r2SCAN+rVV10 predicts that HfI6Sc (space group R-3) has a ratio of the highest to the middle plasma frequency of 9.8.

r2SCAN+rVV10 gives Y5C2I8 (space group C2/m) a ratio of the highest to the middle plasma frequency of 8.2.